First-principles data

## La6Sn2Si (space group Amm2)
DFT (r2SCAN) results
plasma energy ħω_p: 1.98 eV
r.m.s. Fermi speed: 2.62 ×10⁵ m/s
ρ_0λ product: 34.9 ×10⁻¹⁶ Ω m²
spin polarisation of the current: 5 %

## Pt8PdAl2 (space group C2/m), (001) surface, 17.8 Å film
DFT (r2SCAN) results
work function φ: 4.97 eV